Q: What does r2SCAN+rVV10 give for NpCs2O2Cl4 (No. 139)?
A: The E_above_hull is 14 meV per atom, the atomization energy per atom is 4.41 eV atom⁻¹, the crystallographic density D_x is 4.22 g/cm3 and the ΔH_f (incl. SOC) is -2.486 eV atom⁻¹.
In the lab, NpCs2O2Cl4 (C2/m) shows a formation enthalpy of -2056.1 kJ/mol (298.15 K).